Computed values

crystal, symmetry, theory, result
Sc3Ru3SiP2, P-62m, r2SCAN meta-GGA, elastic shear modulus 107 GPa; Young modulus 268 GPa; Poisson's coefficient ν 0.25; density ρ 6.47 g cm⁻³; incompressibility K 181 GPa; universal anisotropy 0.02
SrYAuSi3, Fmmm, r2SCAN meta-GGA, mean Bader charge on strontium atoms 1.35 e; mean Bader charge on yttrium atoms 1.75 e; mean Bader charge on gold atoms -1.71 e; mean Bader charge on silicon atoms -0.46 e
SrLaON, Pbcm, r2SCAN meta-GGA, mean atoms-in-molecules (AIM) basin volume for Sr 19.3 Å3; mean atoms-in-molecules (AIM) basin volume for La 22.6 Å3; mean atoms-in-molecules (AIM) basin volume for O 20.0 Å3; mean atoms-in-molecules (AIM) basin volume for N 21.9 Å3
TaCoRhPd, Pmmm, r2SCAN meta-GGA, electric field gradient V_zz at Ta 2.67 ×10²¹ V/m²; Ta-site field-gradient asymmetry parameter 0.44; modulus of the tantalum nuclear quadrupole coupling e²Qq/h 205 MHz; highest Ta NQR frequency 43.0 MHz; electric field gradient V_zz at Co -1.31 ×10²¹ V/m²; Co-site field-gradient asymmetry parameter 0.71